Q: What does r2SCAN+rVV10 give for In$_{2}$SiSeS$_{2}$ (space group C2/m, #12)?
A: The electron effective mass at 15° from the c axis is 0.36 m₀, the electron eff. mass (15° off the (100) normal) is 0.70 m₀ and the electron mass parallel to the b-axis is 0.81 m₀.

Task: estimate the r2SCAN+U result for LiV(PO4)F (space group P-1).
Answer: electron effective mass m$_{e}$* (7° off the b-axis) 15 m₀

Q: What does r2SCAN meta-GGA give for In$_{3}$O$_{4}$F (space group Cc, #9)?
A: The electron eff. mass (7° off the (100) normal) is 0.25 m₀ and the electron effective mass perpendicular to that direction is 0.23 m₀.

Q: What does r2SCAN meta-GGA give for Sr$_{3}$Ga$_{2}$ZrO$_{8}$ (space group P-3m1, #164)?
A: The electron effective mass in the ab plane is 0.48 m₀ and the electron effective mass along c is 0.49 m₀.

Q: What does r2SCAN meta-GGA give for K$_{3}$InF$_{7}$ (space group Cm, #8)?
A: The electron mass parallel to the b-axis is 6.7 m₀, the effective electron mass at 19° to the [101] direction is 7.6 m₀ and the effective electron mass at 8° to the [10−1] direction is 15 m₀.

Task: estimate the r2SCAN meta-GGA result for Na$_{4}$ZnNp$_{3}$N$_{8}$ (space group R-3m, #166).
Answer: electron effective mass in the ab plane 2.5 m₀ and electron effective mass along c 37 m₀

Q: What does r2SCAN+rVV10 give for Cs3TbTm2Se6 (space group C2/m)?
A: The electron mass parallel to the a-axis is 0.42 m₀, the electron mass parallel to the b-axis is 0.42 m₀ and the effective electron mass along c* is 0.54 m₀.